Computed values

OsSmBa2O6 (space group #225) by r2SCAN -> largest spin moment within a sphere without 4f moments 1.34 μB
Co2SmGe2 (space group #139) by r2SCAN -> largest spin moment within a sphere without 4f moments 1.02 μB
CoDy2Ge2 (space group #12) by r2SCAN -> largest spin moment within a sphere without 4f moments 1.22 μB